DFT results

Formula & Symmetry & System & Theory & Remark & Result \\
\hline
B$_2$NaPt$_6$Sr & P6/mmm, no. 191 & - & DFT (r2SCAN) & - & unscreened Drude plasma frequency ħω_p 5.30 eV; lowest of the three principal unscreened plasma energies 4.38 eV; lowest plasmon energy ħω_pl 11.06 eV; plasmonic quality factor −ε$_1$/ε$_2$ at 633 nm 0.32; solar energy absorption of an opaque layer 36 %; visible light transmittance of a 10 nm film 23 % \\
amorphous Ta$_{28.57}$O$_{71.43}$ & - & $\mathrm{Gd_{Ta}}$ center, averaged over sites & DFT (r2SCAN) & the same calculation in HSE06 failed its lab check; a learned potential made the glass & (0/-) defect level above the top of the valence band 1.36 eV; (-/2-) defect level above the top of the valence band 0.79 eV; (0/2-) defect level above the top of the valence band 1.08 eV \\
BaSi7P10 & P1 & C on P's site, site 1a at 0.35 0.43 0.25 & r2SCAN with HSE06 band edges & - & zero-phonon line for electron capture in charge state 0 1.00 eV; relaxation energy for electron capture in charge state 0 0.19 eV; average phonon energy for electron capture in charge state 0 43 meV; lower limit of the Huang-Rhys parameter for electron capture at q = 0 4.6; classical barrier for electron capture by multiphonon emission at a center of charge 0 0.82 eV; vertical emission energy for radiative electron capture by the 0 state 0.80 eV \\
ClLuTe & Pmmn, no. 59 & - & r2SCAN+rVV10 & - & energy above the hull (EAH) 40 meV/atom; atomization energy per atom 4.79 eV/atom; calculated density 6.01 g/cc; formation energy with SOC -1.978 eV/atom \\
C10H7ClN2O2 & P21 & - & r2SCAN+rVV10 & - & energy above the hull (EAH) 319 meV/atom; atomization energy per atom 5.16 eV/atom; calculated density 1.67 g/cc \\
Y4ZnSe3 & Pm-3m & neutral Zn vacancy, 32-atom cell, from the pure elements & vdW-DF3-opt2 & doubtful: it includes the strain energy of another functional's geometry & formation energy 1.36 eV \\
SrPd12Si6 & R-3m & - & DFT (r2SCAN) & - & absorptive part of the interband relative permittivity at 3 eV 9.3; absorptive part of the interband relative permittivity at 5 eV 6.3 \\
La$_6$PdRh$_4$ & I$\bar{4}$2m, no. 121 & - & DFT (r2SCAN) & - & absorptive part of the interband relative permittivity at 3 eV 17; absorptive part of the interband relative permittivity at 5 eV 7.7 \\
Fe$_4$Mn$_8$Y (100) surface & Cm, no. 8 & Mn termination above Mn and 4 Fe & DFT (r2SCAN) & - & work function φ 4.14 eV \\
Ca2Al2O5 & Ima2 & - & DFT (r2SCAN) & - & S$_{11}$ at 0 K 6.99 1/TPa; S$_{22}$ at 0 K 5.23 1/TPa; S$_{33}$ at 0 K 4.29 1/TPa; S$_{12}$ at 0 K -3.07 1/TPa; S$_{13}$ at 0 K -1.94 1/TPa; S$_{23}$ at 0 K 0.09 1/TPa \\
Nb$_2$O$_8$Sr$_3$ & R$\bar{3}$m, no. 166 & - & r2SCANh & - & volume 15.6 A^3/atom \\
O$_{12}$Y$_4$Zr$_3$ & P$\bar{1}$, no. 2 & - & DFT (r2SCAN) & - & calculated density 5.45 g/cc; formation energy ΔE$_{cp}$ relative to the most competing phases 7 meV/atom; atomization energy per atom 7.40 eV/atom \\
B$_4$YZr & Immm, no. 71 & - & DFT (r2SCAN) & - & mean Bader basin volume V$_{Bader}$ of Y 12.4 Å3; mean Bader basin volume V$_{Bader}$ of Zr 12.9 Å3; mean Bader basin volume V$_{Bader}$ of B 10.4 Å3 \\
ordered MgSe$_{0.5}$Te$_{0.5}$ & P3m1, no. 156 & - & hybrid DFT (HSE06) & - & calculated bandgap energy 2.63 eV \\
NiCuAl & Cmcm & - & r2SCAN, from the Fermi surface & - & mean intraband plasma frequency 6.04 eV \\
Ba$_2$Pt$_6$SbSi & C2/m, no. 12 & - & DFT (r2SCAN) & - & partial DOS of Ba 5d states at E$_F$ per eV and Ba atom 0.20; partial DOS of Pt 5d states at E$_F$ per eV and Pt atom 0.26; partial DOS of Si 3p states at E$_F$ per eV and Si atom 0.32; partial DOS of Sb 5s states at E$_F$ per eV and Sb atom 0.043; partial DOS of Sb 5p states at E$_F$ per eV and Sb atom 0.47 \\
MgO$_{16}$Si$_2$Ti$_3$V$_2$ & C2/m, no. 12 & - & hybrid DFT (HSE06) & - & calculated lowest direct bandgap 3.77 eV \\
beta-Gd$_2$Mo$_3$O$_{12}$ & P$\bar{4}$2$_1$m, no. 113 & - & HSE06, on the structure from r2SCAN & - & electronic part of the relative permittivity (ε$_{el}$) 3.13 \\
SrSiV2O8 & P-3 & - & LDA+U & - & lowest zone-center optical phonon frequency (negative if imaginary) 78.42 cm-1 \\
BeCdS$_2$ & I$\bar{4}$2d, no. 122 & $\mathrm{N_{S}}$ center & r2SCAN with HSE06 band edges & - & (2+/+) defect level above the top of the valence band 0.34 eV; (2+/+) defect level below the bottom of the conduction band 3.19 eV; (+/0) defect level above the top of the valence band 0.49 eV; (+/0) defect level below the bottom of the conduction band 3.04 eV; (0/-) defect level above the top of the valence band 0.68 eV; (0/-) defect level below the bottom of the conduction band 2.84 eV \\
In$_2$S$_8$Zn$_5$ & I$\bar{4}$m2, no. 119 & 600 K & DFT (r2SCAN) & - & phononic part of the thermal conductivity for heat flow along the crystallographic a axis 4.3 W/(m·K); LTC along the b-axis 4.3 W/(m·K); κ$_L$,c 4.7 W/(m·K) \\
Nb5Ir7 & Pmm2 & - & DFT (r2SCAN) & - & density of states within about 0.4 eV of the Fermi energy 0.772 states/eV per atom \\
C13H17BrClNO2 & P21 & - & r2SCAN + SOC & - & VB spin splitting 6 meV; conduction-band spin splitting Δ$_c$ 0.00 meV \\
AuBi$_2$Pr & P4/nmm, no. 129 & - & r2SCAN+rVV10 & - & absorptive part of the interband relative permittivity at 0.5 eV 55; absorptive part of the interband relative permittivity at 0.75 eV 30; absorptive part of the interband relative permittivity at 1 eV 23; absorptive part of the interband relative permittivity at 1.25 eV 24; absorptive part of the interband relative permittivity at 1.5 eV 32; absorptive part of the interband relative permittivity at 2 eV 27 \\
Rb$_3$Te$_3$Zr & C2/m, no. 12 & - & r2SCAN+rVV10 & - & occupation n_4p per Rb atom 6.0; occupied Rb 4p band centre relative to the VBM -12.49 eV; occupation n_4d per Zr atom 3.0; occupied Zr 4d band centre relative to the VBM -2.19 eV; occupation n_5s per Te atom 1.8; occupied Te 5s band centre relative to the VBM -11.02 eV \\
CaNi$_3$Se$_4$ & Pmma, no. 51 & - & DFT (r2SCAN) & - & heat of formation -0.79 eV/atom \\
As$_2$O$_3$ & P2$_1$, no. 4 & - & r2SCAN and r2SCAN+rVV10 & - & maximum Pockels coefficient r$_{max}$ 0.97 pm/V; maximum electro-optic figure of merit n³r 7.32 pm/V; highest n³r normalized by the relative permittivity in the field direction 0.93 pm/V \\
calcium ferrite-type CaAl2O4 & Pnma & at 600 K & DFT (r2SCAN) & - & median group speed of heat-carrying modes in the direction of best heat conduction 3.3 km s⁻¹; median relaxation time τ of the heat carriers in the direction of maximum thermal conductivity 1.1 ps \\
FeGe$_2$RhSr & I$\bar{4}$m2, no. 119 & - & DFT (r2SCAN) & - & incompressibility 78 GPa \\
AuHfPd & P4/nmm, no. 129 & - & DFT (r2SCAN) & - & absorptive part of the interband relative permittivity at 3 eV 17; absorptive part of the interband relative permittivity at 5 eV 14 \\
MoFe2GaN & P4/mmm & - & DFT (r2SCAN) & - & occupation n_4d per Mo atom 5.2; molybdenum 4d band centre (filled states only, Fermi level at zero) -3.08 eV; occupation n_3d per Fe atom 6.7; iron 3d band centre (filled states only, Fermi level at zero) -2.64 eV; occupation n_4s per Ga atom 1.2; gallium 4s band centre (filled states only, Fermi level at zero) -7.75 eV \\
Ba$_2$Ge$_3$Pt$_4$Sb & P$\bar{4}$m2, no. 115 & - & DFT (r2SCAN) & - & optical reflectivity R at 450 nm 43 %; optical reflectivity R at 550 nm 59 %; optical reflectivity R at 633 nm 58 %; optical reflectivity R at 650 nm 57 % \\